Calculated properties

W7Mo (Im-3m) by r2SCAN => elastic modulus c$_{11}$ 541 GPa, elastic modulus c$_{12}$ 200 GPa, elastic modulus c$_{44}$ 144 GPa
TaCuSi (No. 62) by r2SCAN => elastic modulus c$_{11}$ 352 GPa, elastic modulus c$_{12}$ 152 GPa, elastic modulus c$_{13}$ 119 GPa, elastic modulus c$_{22}$ 331 GPa, elastic modulus c$_{23}$ 168 GPa, elastic modulus c$_{33}$ 311 GPa
La$_2$CoRhGe$_4$ (No. 38) by r2SCAN => elastic modulus c$_{11}$ 168 GPa, elastic modulus c$_{12}$ 56.1 GPa, elastic modulus c$_{13}$ 80.2 GPa, elastic modulus c$_{22}$ 152 GPa, elastic modulus c$_{23}$ 61.1 GPa, elastic modulus c$_{33}$ 153 GPa
Sr$_2$Ag$_4$GaSn$_3$ (No. 115) by r2SCAN => elastic modulus c$_{11}$ 81.0 GPa, elastic modulus c$_{12}$ 34.0 GPa, elastic modulus c$_{13}$ 54.0 GPa, elastic modulus c$_{33}$ 84.2 GPa, elastic modulus c$_{44}$ 18.7 GPa, elastic modulus c$_{66}$ 19.7 GPa